Simulation summary

At the r2SCAN+rVV10 level, C16H10ClN3O2Zn [P21/m] shows an energy above hull of 216 meV/atom, a cohesive energy of 5.32 eV/atom and a density of 1.91 g/cm³. According to r2SCAN, AlCuF6 [R-3, No. 148] has an energy above hull of 37 meV/atom, a cohesive energy of 4.32 eV/atom and a density of 3.99 g/cm³.